TiAgS2 in R3m | SevenNet-l3i5 (machine-learned potential) | unit cell volume (hexagonal axes, 12 atoms): 211.3 Å³ | volume per atom: 17.61 Å³
orthorhombic tridymite (SiO2) in C2221 | PBEsol | unit cell volume: 367.2 Å³ | number of atoms in the cell: 24
ZnO in R3m | Tersoff (force field) | conventional cell volume (hexagonal axes): 212.3 Å³ | number of atoms in the cell: 18
Sn3GeO8 in Cmmm | PBE | volume of the conventional unit cell: 284.9 Å³ | number of formula units Z: 2 | volume per atom: 11.87 Å³
Ni2ZrHf3Ge2Si2 in Cm | SevenNet-l3i5 (machine-learned potential) | cell volume: 324.7 Å³ | number of formula units Z: 2
Ga4Nb3Ti in Pmm2 | vdW-DF3-opt1 | unit cell volume (8 atoms): 129.1 Å³
Al2CuPd8 in C2/m | r2SCAN | unit cell volume: 316.6 Å³ | number of atoms in the cell: 22
SnPd2Ti in P4/mmm | r2SCAN | unit cell volume (4 atoms): 68.03 Å³ | volume per atom: 17.01 Å³
Zn4SiTe6 in P-42m | r2SCAN+rVV10 | unit cell volume (22 atoms): 636.9 Å³
AlAu in C2/m | r2SCAN | unit-cell volume (16 atoms): 284.0 Å³
PbZn2SnS4 in Pmmm | PBEsol | cell volume V (8 atoms): 162.8 Å³
Ta2Sr4S9 in P321 | r2SCAN | cell volume V: 1126 Å³ | number of formula units Z: 3
Cu3Ag2Ir in P2/m | SevenNet-l3i5 (machine-learned potential) | unit cell volume (Z = 1): 86.52 Å³
Na2AuInP2 in P-4m2 | PBE | conventional cell volume: 129.9 Å³ | number of formula units Z: 1
GaGd3O6 in R3 | r2SCANh | volume of the conventional unit cell (hexagonal axes, 30 atoms): 404.2 Å³
GaMnO3 in P63/mmc | PBEsol | volume of the unit cell (Z = 2): 103.4 Å³
RbCs6As in C2/c | r2SCAN | cell volume V: 3186 Å³ | number of formula units Z: 4 | volume per atom: 99.55 Å³
cubic SnRb2Br6 | SevenNet-0+D3(BJ) (machine-learned potential) | unit cell volume (Z = 4): 1205 Å³
Zr2Te3 in C2/m | r2SCAN+rVV10 | cell volume: 564.0 Å³ | number of atoms in the cell: 20 | volume per atom: 28.20 Å³
Lu4HfGe2O12 in Cm | HSE06 | unit cell volume: 449.5 Å³ | number of formula units Z: 2 | volume per atom: 11.83 Å³
ZnHf4P in I422 | r2SCAN | unit cell volume: 221.6 Å³ | number of formula units Z: 2
K2S2O7 in C2/c | r2SCAN | volume of the conventional unit cell (44 atoms): 653.8 Å³
NiIr5Se8 in F-43m | PBEsol | volume of the unit cell (Z = 4): 1065 Å³ | volume per atom: 19.02 Å³
CoKF4 in Cm | r2SCAN | cell volume (Z = 6): 495.7 Å³ | volume per atom: 13.77 Å³